Calculations on cubic Co<sub>3</sub>Al<sub>3</sub>Si<sub>4</sub> (space group Im-3m) with r²SCAN yield a unit cell volume (Z = 4) of 519.2 Å³.

Calculations on orthorhombic ordered Mg<sub>0.75</sub>Zn<sub>0.25</sub>O (space group Cmmm) with MACE-MPA-0 (machine-learned potential) yield a unit cell volume of 156.1 Å³ and a number of atoms in the cell of 16.

Calculations on Hf2ZrTiWC5 (space group P63mc) with r²SCAN yield a volume of the unit cell of 232.0 Å³ and a number of formula units Z of 2.

With r²SCAN, we obtain for orthorhombic Ti<sub>2</sub>CoPd<sub>5</sub> (space group Pmmm) a unit cell volume of 114.3 Å³ and a number of atoms in the cell of 8.

With mBEEF, we obtain for tetragonal CsK<sub>4</sub>CuO<sub>2</sub>Se (space group P4/mmm) a cell volume V of 270.0 Å³ and a number of formula units Z of 1.

With PET-OMAD-S (machine-learned potential), we obtain for monoclinic Sn<sub>4</sub>SeTe<sub>3</sub> (space group C2/m) a volume of the conventional unit cell of 476.0 Å³ and a number of formula units Z of 2.

With PBEsol, we obtain for hexagonal carborundum (space group P6<sub>3</sub>/mmc) a cell volume of 33.43 Å³ and a number of atoms in the cell of 4.

Calculations on tetragonal Zr<sub>2</sub>CrAg (space group I4/mmm) with r²SCAN yield a unit cell volume of 321.8 Å³, a number of atoms in the cell of 16 and a volume per atom of 20.11 Å³.